DFT results

| Crystal | Space group | Theory | Remark | Result |
|---|---|---|---|---|
| Si0.75Al0.25OxNy glass (N/(N+O) = 0.73) | - | r2SCAN+rVV10 | a learned potential made the glass; this method failed its lab check; its conductivities tend to be low | κAF at 100 K 0.503 W m⁻¹ K⁻¹; κAF at 150 K 0.807 W m⁻¹ K⁻¹; κAF at 200 K 1.04 W m⁻¹ K⁻¹; κAF at 250 K 1.21 W m⁻¹ K⁻¹; κAF at 400 K 1.51 W m⁻¹ K⁻¹; κAF at 500 K 1.61 W m⁻¹ K⁻¹ |
| Zn2Si2SbAs3 | C2 | B1WC | doubtful: it includes the strain energy of another functional's geometry | formation energy referenced to the I-42d phases of ZnSiAs2 and ZnSiSb2 19.02 meV per atom |